Simulation summary

PET-OMat-S (machine-learned potential) predicts that YFeIn (space group No. 12) has a cell volume of 257.0 Å³, a number of formula units Z of 4 and a volume per atom of 21.41 Å³.
PBEsol predicts that ScAlN2 (space group No. 164) has a conventional cell volume of 117.1 Å³, a number of formula units Z of 3 and a volume per atom of 9.757 Å³.
PBEsol gives Nb6VAl (space group No. 200) a conventional cell volume (8 atoms) of 134.8 Å³.
r²SCAN gives Ba5MgGa2 (space group No. 140) a unit cell volume (Z = 4) of 1424 Å³.
r²SCAN gives Ni3P2 (space group P-4m2) a unit cell volume (Z = 1) of 60.22 Å³.
PBEsol gives Cu2HfP2 (space group No. 164) a unit cell volume of 74.88 Å³ and a number of atoms in the cell of 5.
BEEF-vdW gives Au5In (space group No. 10) a unit cell volume of 115.8 Å³ and a number of formula units Z of 1.
PBEsol gives TaNbWMo (space group P4mm) a unit-cell volume of 65.65 Å³ and a number of formula units Z of 1.
PBEsol predicts that TaW2C3 (space group No. 6) has a unit-cell volume of 63.72 Å³, a number of atoms in the cell of 6 and a volume per atom of 10.62 Å³.
r²SCAN+U predicts that Cu2InIrO6 (space group No. 15) has a volume of the unit cell (Z = 4) of 474.0 Å³ and a volume per atom of 11.85 Å³.
r²SCAN predicts that KHf2(AsO4)3 (space group No. 167) has a unit cell volume (hexagonal axes, 108 atoms) of 1743 Å³.
MACE-MPA-0 (machine-learned potential) gives BaH2GeO4 (space group No. 122) a unit cell volume (Z = 4) of 423.4 Å³ and a volume per atom of 13.23 Å³.
PET-OMAD-S+D3(BJ) (machine-learned potential) predicts that Mg3Bi2S2Cl8 (space group No. 12) has a conventional cell volume (Z = 2) of 690.1 Å³.
r²SCAN predicts that BaPoF6 (space group No. 148) has a unit cell volume (hexagonal axes) of 370.1 Å³ and a number of atoms in the cell of 24.
PET-OMat-S (machine-learned potential) predicts that Cd3ZnSe4 (space group No. 166) has a unit cell volume (hexagonal axes, 24 atoms) of 543.5 Å³ and a volume per atom of 22.65 Å³.
vdW-DF2 gives CdBe3Te4 (space group No. 121) a unit cell volume (16 atoms) of 438.8 Å³ and a volume per atom of 27.42 Å³.